Calculated properties

Q: What does r²SCAN+rVV10 with HSE06 band edges give for fluorine substituting for selenium in Bi₂Se₂S in #160 (3a site, fractional coordinates 0, 0, 0.39, growth limit where the defect forms most readily)?
A: The formation energy with the Fermi level at midgap is 0.39 eV.

Task: estimate the r²SCAN with HSE06 band edges result for silicon substituting for arsenic in Zn₂As₂O₇ in #15 (at (0.24, 0.02, 0.54), Wyckoff 8f, defect E_form minimized over allowed chemical potentials) (remark: further charges may be stable).
Answer: formation energy with the Fermi level at midgap 1.19 eV

Q: What does r²SCAN with HSE06 band edges give for a lanthanum-on-gallium antisite defect in La₂GaN₃ in #15 (chemical potential limit: equilibrium with host decomposition phases)?
A: The formation energy with the Fermi level at midgap is 2.85 eV.

Task: estimate the r²SCAN with HSE06 band edges result for Zn on K's site in KZn4P3 in R-3m (in the growth that favours it most).
Answer: formation energy with the Fermi level at midgap 0.94 eV

Task: estimate the r²SCAN with HSE06 band edges result for Tb on Sr's site in Sr2GeO4 in P21/c (site 4e at 0.02 0.0 0.3, in the growth that favours it most).
Answer: formation energy with the Fermi level at midgap -0.14 eV

Q: What does r²SCAN with HSE06 band edges give for selenium substituting for phosphorus in IrP₂ in #14 (Wyckoff 4e, fractional coordinates (0.34, 0.62, 0.13), defect formation energy minimized over allowed chemical potentials) (remark: further charges may be stable)?
A: The formation energy with the Fermi level at midgap is 0.47 eV.

Q: What does r²SCAN with HSE06 band edges give for carbon substituting for oxygen in AgNO₃ in #161 (chemical potential limit: equilibrium with host decomposition phases)?
A: The formation energy with the Fermi level at midgap is 8.34 eV.

Q: What does r²SCAN with HSE06 band edges give for Y on Sr's site in SrLaGa3O7 in Cmm2 (in the growth that favours it most)?
A: The formation energy with the Fermi level at midgap is -0.42 eV.

Task: estimate the r²SCAN with HSE06 band edges result for an interstitial hydrogen atom in y-Y₂Si₂O₇ (growth conditions giving the lowest defect formation energy).
Answer: formation energy with the Fermi level at midgap 1.42 eV

Q: What does r²SCAN with HSE06 band edges give for an interstitial hydrogen atom in Ba(BF₄)₂ in #12 (growth conditions giving the lowest defect formation energy)?
A: The formation energy with the Fermi level at midgap is 1.86 eV.

Q: What does r²SCAN+rVV10 with HSE06 band edges give for tin substituting for indium in In₂GeSe in #122 (growth conditions giving the lowest defect formation energy)?
A: The formation energy with the Fermi level at midgap is 0.37 eV.

Q: What does r²SCAN with HSE06 band edges give for oxygen substituting for arsenic in AgAl₃As₂Se₂ in #115 (growth conditions giving the lowest defect formation energy)?
A: The formation energy with the Fermi level at midgap is 3.06 eV.

Task: estimate the r²SCAN with HSE06 band edges result for La on Ca's site in SrCa3O4 in Pm-3m (in the growth that favours it most) (remark: further charges may be stable).
Answer: formation energy with the Fermi level at midgap -1.23 eV

Q: What does r²SCAN with HSE06 band edges give for carbon substituting for gallium in GaAs (growth conditions giving the lowest defect formation energy)?
A: The formation energy with the Fermi level at midgap is 4.01 eV.

Task: estimate the r²SCAN+rVV10 with HSE06 band edges result for I on Se's site in gamma-InSe in R3m (site 3a at 0 0 0.28, in the growth that favours it most).
Answer: formation energy with the Fermi level at midgap 0.70 eV

Q: What does r²SCAN+rVV10 with HSE06 band edges give for tellurium substituting for bismuth in Sr₄BiI₅ in #12 (growth conditions giving the lowest defect formation energy)?
A: The formation energy with the Fermi level at midgap is -0.45 eV.

Task: estimate the r²SCAN+rVV10 with HSE06 band edges result for a vacancy on the cadmium sublattice in ordered Mg₀.₂₅Cd₀.₇₅Se in #215 (growth conditions giving the lowest defect formation energy).
Answer: formation energy with the Fermi level at midgap 1.92 eV

Q: What does r²SCAN with HSE06 band edges give for fluorine substituting for oxygen in ErBi₂O₄Cl in #123 (growth conditions giving the lowest defect formation energy)?
A: The formation energy with the Fermi level at midgap is -0.61 eV.

Task: estimate the r²SCAN+rVV10 with HSE06 band edges result for a cadmium-on-tellurium antisite defect in ordered Mg₀.₂Cd₀.₈Te in #160 (3a site, fractional coordinates 0, 0, 0.75, growth limit where the defect forms most readily) (remark: further charges may be stable).
Answer: formation energy with the Fermi level at midgap 2.00 eV

Task: estimate the r²SCAN with HSE06 band edges result for interstitial oxygen in Pb₂B₂O₅ in #1 (growth conditions giving the lowest defect formation energy) (remark: further charges may be stable).
Answer: formation energy with the Fermi level at midgap 1.46 eV

Task: estimate the r²SCAN with HSE06 band edges result for interstitial silver in AgBiS₂ in #166 (growth conditions giving the lowest defect formation energy).
Answer: formation energy with the Fermi level at midgap 0.71 eV

Q: What does r²SCAN with HSE06 band edges give for an interstitial hydrogen atom in LaBiCu₂O₂Se₂ in #99 (growth conditions giving the lowest defect formation energy)?
A: The formation energy with the Fermi level at midgap is 1.16 eV.

Q: What does r²SCAN with HSE06 band edges give for oxygen substituting for fluorine in YAlF₆ in #225 (growth conditions giving the lowest defect formation energy)?
A: The formation energy with the Fermi level at midgap is 1.98 eV.

Task: estimate the r²SCAN with HSE06 band edges result for Ir vacancy in TiFeIrAl in F-43m (in the growth that favours it most).
Answer: formation energy with the Fermi level at midgap 0.68 eV